{"formula": "hollandite-type MnO2", "lab value": "density = 4230 kg/m³ (cryptomelane, α)", "xc": "r2SCAN+U", "crystal density [g/cm^3]": 4.27, "E_compound − E_competing phases [meV/atom]": 8}
{"formula": "tetragonal ZrPd8", "sg": "I4/mmm, No. 139", "xc": "SevenNet-l3i5 (machine-learned potential)", "mean atomic volume [Å^3/atom]": 16.1}
{"formula": "orthorhombic V5Al", "sg": "Cmmm, No. 65", "case": "at 10 GPa", "xc": "rMS-RPBEl", "DOS near EF (about ±0.2 eV) [states/eV per atom]": 0.983}
{"formula": "Ti2GeSi3", "sg": "C2221", "xc": "r2SCAN", "bulk resistivity at room temperature [μΩ·cm]": 13.0}